Within DFT-r2SCAN, SrCr5S8 (Cm, #8) is found to have a worst-axis ρ_0λ of 375 ×10⁻¹⁶ Ω m² and a transport spin polarization P_t of 99 %.

YMg4Ni (Pmma, #51) was studied in DFT-r2SCAN, where its worst-axis ρ_0λ equals 33.3 ×10⁻¹⁶ Ω m².